First-principles data

compound  space group  system  functional  computed Eg (G0W0, target gap for shifting the spectrum) [eV]
ZnAl₂Te₄  I4̄2m  gap: G0W0, wavelength: 193, thickness: 500  G₀W₀@r2SCAN  2.77